At the r2SCAN level, Sc4GaSnC2 (#187) shows an energy above hull of 48 meV/atom, a cohesive energy of 5.39 eV/atom, a states at Fermi level of 0.16 per eV per atom, an unenhanced Sommerfeld coefficient of 2.96 mJ/(mol K²), a density of 4.60 g/cm³ and a formation energy with spin-orbit coupling of -0.712 eV/atom. According to r²SCAN+rVV10, Sr3Rh (#63) has an energy above hull of 11 meV/atom, a cohesive energy of 3.06 eV/atom, a states at Fermi level of 0.63 per eV per atom, an unenhanced Sommerfeld coefficient of 5.96 mJ/(mol K²) and a density of 4.15 g/cm³. At the r2SCAN level, Zr6Fe7 (#166) shows an energy above hull of 63 meV/atom, a cohesive energy of 5.24 eV/atom, a states at Fermi level of 0.63 per eV per atom, an unenhanced Sommerfeld coefficient of 19.5 mJ/(mol K²) and a density of 7.31 g/cm³. According to r2SCAN, Sc2PtB6 (#55) has an energy above hull of 14 meV/atom, a cohesive energy of 6.32 eV/atom, a states at Fermi level of 0.26 per eV per atom, an unenhanced Sommerfeld coefficient of 5.58 mJ/(mol K²), a density of 6.61 g/cm³ and a formation energy with spin-orbit coupling of -0.670 eV/atom.